{"formula": "Cd₄KAs₃", "sg": "R3̄m", "xc": "r²SCAN", "volume of the unit cell (hexagonal axes) [Å³]": 634.1, "number of atoms in the cell": 24, "volume per atom [Å³]": 26.42}
{"formula": "lead-tin yellow type I (Pb₂SnO₄)", "sg": "P4₂/mbc", "xc": "PBE", "volume of the unit cell [Å³]": 516.1, "number of atoms in the cell": 28}
{"formula": "Ta2Mo3Fe", "sg": "R-3m", "xc": "SevenNet-0 (machine-learned potential)", "volume of the unit cell (hexagonal axes, Z = 3) [Å³]": 288.2}
{"formula": "KInGe2O6", "sg": "C2/c", "xc": "MACE-MPA-0 (machine-learned potential)", "volume of the unit cell (Z = 4) [Å³]": 560.4}
{"formula": "Zn₈SeTe₇", "sg": "P4̄2m", "xc": "Stillinger-Weber (force field)", "volume of the unit cell [Å³]": 441.9, "number of formula units Z": 1}
{"formula": "Ru₃NbTa₂GeSi₂", "sg": "Amm2", "xc": "PET-MAD-S 1.6 (machine-learned potential)", "volume of the unit cell [Å³]": 267.2, "number of formula units Z": 2, "volume per atom [Å³]": 14.84}
{"formula": "Ga₃CoCa₃", "sg": "C2/m", "xc": "r²SCAN", "volume of the unit cell (28 atoms) [Å³]": 648.2}
{"formula": "tetragonal AuCsI₃ perovskite", "xc": "optB88-vdW", "volume of the unit cell (20 atoms) [Å³]": 826.8}
{"formula": "CdHgS2", "sg": "P-4m2", "xc": "Stillinger-Weber (force field)", "volume of the unit cell (4 atoms) [Å³]": 99.93}
{"formula": "CrNb₃C₂", "sg": "Cm", "xc": "PBEsol", "volume of the unit cell [Å³]": 153.7, "number of atoms in the cell": 12}
{"formula": "CoCaF₄", "sg": "I4₁/a", "xc": "PBEsol", "volume of the unit cell (24 atoms) [Å³]": 299.5}
{"formula": "Pd₂CoNaSi₂", "sg": "Imm2", "xc": "PBE", "volume of the unit cell (Z = 4) [Å³]": 373.9}
{"formula": "Na₃K₂Cl₅", "sg": "I4/mmm", "xc": "r²SCAN", "volume of the unit cell [Å³]": 521.9, "number of formula units Z": 2}
{"formula": "SrBa₂TeO₆", "sg": "R3̄", "xc": "HSE06", "volume of the unit cell (hexagonal axes) [Å³]": 474.9, "number of formula units Z": 3, "volume per atom [Å³]": 15.83}
{"formula": "ZnPd₂Ca₂", "sg": "Immm", "xc": "BLYP", "volume of the unit cell [Å³]": 224.8, "number of formula units Z": 2}
{"formula": "Co₄Ge₅", "sg": "P4̄c2", "xc": "r²SCAN", "volume of the unit cell [Å³]": 493.9, "number of atoms in the cell": 36}
{"formula": "Nb2Mo2Cr6CoNi", "sg": "P2/m", "xc": "r2SCAN+rVV10", "volume of the unit cell (12 atoms) [Å³]": 154.8}
{"formula": "RhBi₈As₇S₂₄", "sg": "P1", "xc": "r2SCAN+rVV10", "volume of the unit cell [Å³]": 938.4, "number of formula units Z": 1}
{"formula": "Au2Ag3", "sg": "C2/m", "xc": "EAM (force field)", "volume of the unit cell [Å³]": 167.7, "number of atoms in the cell": 10, "volume per atom [Å³]": 16.77}
{"formula": "CuPdPtRu", "sg": "F4̄3m", "xc": "PBEsol", "volume of the unit cell [Å³]": 224.1, "number of atoms in the cell": 16}
{"formula": "SiN (silicon mononitride)", "sg": "Cmc2₁", "xc": "r²SCAN", "volume of the unit cell (16 atoms) [Å³]": 201.4}
{"formula": "Sc2Mo", "sg": "Cmcm", "xc": "r²SCAN", "volume of the unit cell [Å³]": 253.6, "number of atoms in the cell": 12}
{"formula": "Sr2MgRh4Sn3", "sg": "P-4m2", "xc": "r²SCAN", "volume of the unit cell [Å³]": 217.9, "number of atoms in the cell": 10}
{"formula": "AgRbS", "sg": "Pnma", "xc": "r2SCAN+rVV10", "volume of the unit cell (12 atoms) [Å³]": 408.6, "volume per atom [Å³]": 34.05}
{"formula": "Co₂MoTa", "sg": "Cmmm", "xc": "revTPSS", "volume of the unit cell (8 atoms) [Å³]": 105.0, "volume per atom [Å³]": 13.13}
{"formula": "In₂NiSn", "sg": "P3m1", "xc": "rSCAN", "volume of the unit cell (Z = 1) [Å³]": 88.90}
{"formula": "ordered CaCuP₀.₅As₀.₅", "sg": "P6̄m2", "xc": "PET-MAD-S 1.6 (machine-learned potential)", "volume of the unit cell [Å³]": 114.4, "number of atoms in the cell": 6}
{"formula": "Mo₂WTa₂", "sg": "Fmmm", "xc": "PET-OMAD-S (machine-learned potential)", "volume of the unit cell (Z = 4) [Å³]": 324.5}
{"formula": "Bi₃O₂SeSI", "sg": "P4nc", "xc": "r2SCAN+rVV10", "volume of the unit cell [Å³]": 1920, "number of formula units Z": 10}
{"formula": "C₁₆H₂₂Br₆F₂N₂Pb", "sg": "P1̄", "xc": "rVV10", "volume of the unit cell (Z = 1) [Å³]": 601.9, "volume per atom [Å³]": 12.28}
{"formula": "gamma''-NbNi3", "sg": "I4/mmm", "xc": "r2SCAN+SOC", "volume of the unit cell [Å³]": 96.45, "number of formula units Z": 2}
{"formula": "Hf₃ON", "sg": "R3m", "xc": "PBEsol", "volume of the unit cell (hexagonal axes, 15 atoms) [Å³]": 204.6, "volume per atom [Å³]": 13.64}